Computed values

According to r2SCAN+rVV10, AgCu₂PO₄ in P1̄ has a volume of the conventional unit cell (64 atoms) of 750.7 Å³. According to r2SCAN+rVV10, RbLa₂CuSe₃S in Cmcm has a volume of the conventional unit cell of 904.6 Å³, a number of atoms in the cell of 32 and a volume per atom of 28.27 Å³. At the r2SCAN level, LiRaBS3 in P21/c shows a volume of the conventional unit cell of 545.0 Å³ and a number of atoms in the cell of 24. At the PBEsol level, Ag2In2SeS3 in C2 shows a volume of the conventional unit cell of 394.1 Å³ and a number of formula units Z of 2. At the r2SCAN+rVV10 level, ScGe₂SbS₅ in P3m1 shows a volume of the conventional unit cell (9 atoms) of 191.1 Å³. At the PBE level, ordered In₀.₂₅Al₀.₅Ga₀.₂₅P in Cm shows a volume of the conventional unit cell (16 atoms) of 354.3 Å³. According to PBEsol, delafossite cuprous aluminate in R3̄m has a volume of the conventional unit cell (hexagonal axes, Z = 3) of 119.1 Å³. According to MACE-MPA-0 (machine-learned potential), CsCrS₂O₈ in P3̄ has a volume of the conventional unit cell (12 atoms) of 187.8 Å³. At the MACE-MPA-0 (machine-learned potential) level, K₅Sr₂Bi₃ in I4/mmm shows a volume of the conventional unit cell (Z = 2) of 895.4 Å³ and a volume per atom of 44.77 Å³. According to PET-OMAD-S+D3(BJ) (machine-learned potential), NaVSeS in P-6m2 has a volume of the conventional unit cell (8 atoms) of 131.0 Å³ and a volume per atom of 16.38 Å³. At the r2SCAN level, SrMgAg2Al2 in P-3m1 shows a volume of the conventional unit cell of 134.8 Å³ and a number of atoms in the cell of 6. At the PBE level, gallium phosphate (GaPO₄) in I4̄ shows a volume of the conventional unit cell of 187.3 Å³ and a number of formula units Z of 2. At the r2SCAN level, Ca₂ThS₄ in Cmmm shows a volume of the conventional unit cell (Z = 2) of 385.2 Å³. At the PET-OMat-S (machine-learned potential) level, La₂TaPt₄Si₃ in P4̄m2 shows a volume of the conventional unit cell (10 atoms) of 191.9 Å³. According to HSE06+D3, arsenic trifluoride (AsF₃) in Ama2 has a volume of the conventional unit cell (Z = 4) of 273.7 Å³ and a volume per atom of 17.11 Å³. At the PBEsol level, Ni₃In₂Sn in R32 shows a volume of the conventional unit cell (hexagonal axes, 36 atoms) of 609.4 Å³ and a volume per atom of 16.93 Å³. At the PBEsol level, VRu in P4/nmm shows a volume of the conventional unit cell of 52.73 Å³ and a number of formula units Z of 2. According to r2SCAN, K3TlNp2O9 in P-3m1 has a volume of the conventional unit cell (Z = 1) of 230.1 Å³. According to PBEsol, K₂PdHg₂Cl₈ in C2/m has a volume of the conventional unit cell of 683.7 Å³ and a number of atoms in the cell of 26. At the PBE level, cubic Laves phase HfNi₂ shows a volume of the conventional unit cell (Z = 8) of 333.0 Å³. At the r2SCAN+D3(BJ) level, FeBr₄ in I4̄2m shows a volume of the conventional unit cell (Z = 2) of 301.7 Å³. According to MACE-MPA-0 (machine-learned potential), K₃Br₂I in I4/mmm has a volume of the conventional unit cell (12 atoms) of 491.2 Å³. According to LDA, Fe₂CoNi in P4/mmm has a volume of the conventional unit cell of 40.49 Å³ and a number of atoms in the cell of 4. At the MS0 level, Hf3TaC2N2 in P4/mmm shows a volume of the conventional unit cell of 92.22 Å³ and a number of formula units Z of 1. At the r2SCAN+rVV10 level, β-molybdenum trichloride shows a volume of the conventional unit cell of 724.2 Å³, a number of atoms in the cell of 32 and a volume per atom of 22.63 Å³. At the HSE06 level, manganese(III) fluoride (MnF₃) in C2/c shows a volume of the conventional unit cell (Z = 4) of 218.1 Å³. At the PBEsol level, CuCoPtPd in Pmmm shows a volume of the conventional unit cell of 52.14 Å³ and a number of formula units Z of 1. According to PBEsol, LuCo in Pm-3m has a volume of the conventional unit cell (Z = 1) of 33.03 Å³. At the r2SCAN level, KF in Fm-3m shows a volume of the conventional unit cell of 150.3 Å³, a number of atoms in the cell of 8 and a volume per atom of 18.78 Å³. At the PET-OMAD-S (machine-learned potential) level, monoclinic indium germanate shows a volume of the conventional unit cell (22 atoms) of 286.3 Å³. At the PBE level, RuIr in Pm-3m shows a volume of the conventional unit cell (Z = 1) of 29.64 Å³ and a volume per atom of 14.82 Å³. At the PET-OMat-S (machine-learned potential) level, 4H-silicon shows a volume of the conventional unit cell of 163.4 Å³ and a number of atoms in the cell of 8.